Computed values

Ga2 In1 O6 Sc1 (R3) | MACE-MPA-0+D3(BJ) (machine-learned potential) | unit cell volume (hexagonal axes, Z = 3): 329.4 Å³
Ga2AlSe3 (P-31m) | r2SCAN+rVV10 | unit cell volume: 297.4 Å³ | number of formula units Z: 2 | volume per atom: 24.78 Å³
Co2 Si2 Y1 (I4/mmm) | MACE-MPA-0 (machine-learned potential) | unit cell volume (Z = 2): 147.5 Å³ | volume per atom: 14.75 Å³
Ca2 Ir1 Si2 (C2/c) | r²SCAN | unit cell volume (Z = 4): 404.0 Å³
FeCN$_{2}$ (iron cyanamide) (P6$_{3}$/mmc) | r²SCAN | unit cell volume (8 atoms): 81.60 Å³ | volume per atom: 10.20 Å³
Al1 N2 Ta4 Zn1 (P$\bar{6}$m2) | r2SCAN+D3(BJ)-ATM+SOC | unit cell volume (Z = 1): 108.9 Å³
hexagonal LCO (#194) | AM05 | unit cell volume (Z = 2): 65.12 Å³
Y2AuIn (Fm-3m) | r²SCAN | unit cell volume: 399.8 Å³ | number of atoms in the cell: 16
Ag3 Au1 In8 (Pm$\bar{3}$m) | r²SCAN | unit cell volume (Z = 1): 288.1 Å³ | volume per atom: 24.01 Å³
chalcopyrite magnesium germanium diarsenide | PBE+D3(BJ) | unit cell volume (16 atoms): 396.9 Å³
Al1 In1 N1 Sb1 (P3m1) | DFT-LDA | unit cell volume: 82.52 Å³ | number of formula units Z: 1
Br6 Cs1 Pb2 Rb1 (P4/mmm) | MACE-MPA-0+D3(BJ) (machine-learned potential) | unit cell volume: 416.8 Å³ | number of formula units Z: 1
Hg1 Sn1 Te4 Tl2 (I$\bar{4}$2m) | GGA-PBEsol | unit cell volume: 497.8 Å³ | number of atoms in the cell: 16 | volume per atom: 31.11 Å³
Pt4GeSi3 (Pm) | PET-OMat-S (machine-learned potential) | unit cell volume: 125.6 Å³ | number of formula units Z: 1
H5 K1 Rb4 (R$\bar{3}$m) | optB88-vdW | unit cell volume (hexagonal axes, 30 atoms): 761.4 Å³
Cl6 Li1 Pu1 Rb1 (P$\bar{3}$1c) | r2SCAN+U | unit cell volume: 575.6 Å³ | number of atoms in the cell: 18
Sc5Zn4Al (P4/mmm) | r²SCAN | unit cell volume: 186.3 Å³ | number of atoms in the cell: 10
Au1 Ge2 La1 Pd1 (I$\bar{4}$m2) | r²SCAN | unit cell volume (Z = 2): 201.5 Å³
Mn2Co (Fmmm) | optB86b-vdW | unit cell volume (Z = 4): 128.9 Å³
CoAuO2 (P63/mmc) | r2SCAN+U | unit cell volume: 87.84 Å³ | number of formula units Z: 2
AgNiF3 (R-3c) | r2SCAN+U | unit cell volume (hexagonal axes, Z = 6): 365.1 Å³ | volume per atom: 12.17 Å³
Al1 O6 Ti3 (R$\bar{3}$) | r²SCAN | unit cell volume (hexagonal axes, Z = 6): 618.0 Å³
SnSi5 (C2/m) | GGA-PBEsol | unit cell volume: 531.0 Å³ | number of formula units Z: 4 | volume per atom: 22.13 Å³
TaNbO5 (Cm) | r²SCAN (remark: doubtful: it relaxed to a cell whose proportions differ from the given one's by over 8%) | unit cell volume (Z = 2): 242.4 Å³
ScPS$_{4}$ (scandium thiophosphate) (C2/c) | r2SCAN+rVV10 | unit cell volume (24 atoms): 565.4 Å³ | volume per atom: 23.56 Å³
Cu8 Si1 (Cmcm) | r2SCAN+rVV10 | unit cell volume: 409.0 Å³ | number of atoms in the cell: 36
Mo5Te2Se6 (Cmce) | r2SCAN+D4 | unit cell volume (52 atoms): 1047 Å³ | volume per atom: 20.13 Å³
FeB-type lanthanum monosilicide | PBE0 | unit cell volume: 204.6 Å³ | number of atoms in the cell: 8
ZrWMo2 (Fm-3m) | r²SCAN | unit cell volume (Z = 4): 269.2 Å³
Co2Pt3Ni2 (I4mm) | EAM (force field) | unit cell volume: 175.5 Å³ | number of atoms in the cell: 14 | volume per atom: 12.54 Å³
ScNbO4 (P-4m2) | PET-OMAD-S (machine-learned potential) | unit cell volume (Z = 1): 62.53 Å³
Bi1 K1 Li2 (Fm$\bar{3}$m) | GGA-PBE | unit cell volume (Z = 4): 402.4 Å³ | volume per atom: 25.15 Å³